Computed values

Task: estimate the BLYP result for In3ZnSr2 in Cm, No. 8 (constrained to the Sr2MgIn3 lattice).
Answer: density of states N(E) averaged over approximately EF ± 0.2 eV 0.395 states/eV per atom

Task: estimate the r2SCAN+SOC result for BaTiP2 in R-3m (on the lattice of BaZrP2).
Answer: density of states N(E) averaged over approximately EF ± 0.2 eV 0.209 states/eV per atom and mean carrier speed at the Fermi energy 4.267 10⁵ m/s

Task: estimate the GGA-PBEsol result for NbMoPt6 in P4/mmm (-0.5% biaxial strain in the (001) plane).
Answer: density of states N(E) averaged over approximately EF ± 0.2 eV 0.978 states/eV per atom, spin polarization near the Fermi level 36.10 %, maximum spin magnetic moment on a single atom 1.448 μB, strain energy per atom 0.940 meV per atom and avg. in-plane stress (+ = tension) -1.832 GPa

Q: What does GGA-PBEsol give for Cu5NiRu2 in C2/m, No. 12?
A: The density of states N(E) averaged over approximately EF ± 0.2 eV is 0.856 states/eV per atom.

Q: What does r²SCAN give for Al4NiRh2 in R-3m, No. 166 (-4.5% biaxial strain parallel to (0001), zero out-of-plane strain)?
A: The density of states N(E) averaged over approximately EF ± 0.2 eV is 0.230 states/eV per atom, the strain energy per atom is 80.95 meV per atom and the avg. in-plane stress (+ = tension) is -22.65 GPa.

Q: What does HSE give for Mg3Pd4Ga2 in P-3m1?
A: The density of states N(E) averaged over approximately EF ± 0.2 eV is 0.294 states/eV per atom.

Q: What does HISS give for URhAl in P-62m (+2.25% uniaxial strain along [0001], other dimensions held)?
A: The density of states N(E) averaged over approximately EF ± 0.2 eV is 0.447 states/eV per atom, the spin polarization near the Fermi level is 8.20 % and the maximum spin magnetic moment on a single atom is 1.992 μB.
Measurements on unstrained URhAl (ZrNiAl type, P-62m) find an ordered moment of 0.94 μB (for U, polarized neutron diffraction).

Q: What does GGA-PBEsol give for Ga4P3Bi in R3m, No. 160?
A: The density of states N(E) averaged over approximately EF ± 0.2 eV is 0.167 states/eV per atom.

Q: What does rMS-RPBEl give for Mg5Sr in F-43m, No. 216?
A: The density of states N(E) averaged over approximately EF ± 0.2 eV is 0.507 states/eV per atom.

Task: estimate the GGA-PBEsol result for WV2Ge2Si4 in C222, No. 21.
Answer: density of states N(E) averaged over approximately EF ± 0.2 eV 0.450 states/eV per atom, Voigt–Reuss–Hill shear modulus 148.1 GPa, E_VRH 352.0 GPa, ν_VRH 0.189, aggregate compressional wave velocity VP 7.168 km s⁻¹ and polycrystalline transverse sound velocity 4.440 km s⁻¹

Q: What does GAM give for Lu3Co2Zn in P4/mmm (on the lattice of Y3Co2Zn)?
A: The density of states N(E) averaged over approximately EF ± 0.2 eV is 0.935 states/eV per atom, the spin polarization near the Fermi level is -24.15 % and the maximum spin magnetic moment on a single atom is 1.175 μB.

Q: What does BLYP give for FeMgO2 in P4/mmm, No. 123?
A: The density of states N(E) averaged over approximately EF ± 0.2 eV is 0.650 states/eV per atom, the mean carrier speed at the Fermi energy is 1.920 10⁵ m/s, the spin polarization near the Fermi level is -95.81 % and the maximum spin magnetic moment on a single atom is 3.573 μB.

Q: What does HSE give for a (11-20) slab of CuYP in P-6m2, No. 187 (9.7 Å thick film)?
A: The density of states N(E) averaged over approximately EF ± 0.2 eV is 0.487 states/eV per atom.

Q: What does rev-vdW-DF2 give for Zn4Cu2La3 in C2/m, No. 12 (+3.6% shear deformation between [100] and [010])?
A: The density of states N(E) averaged over approximately EF ± 0.2 eV is 0.876 states/eV per atom.

Task: estimate the HSE result for In2Lu6O in Fm-3m, No. 225 (constrained to the Y6In2O lattice).
Answer: density of states N(E) averaged over approximately EF ± 0.2 eV 0.716 states/eV per atom

Q: What does LDA give for NiV4 in Fmmm, No. 69?
A: The density of states N(E) averaged over approximately EF ± 0.2 eV is 1.394 states/eV per atom.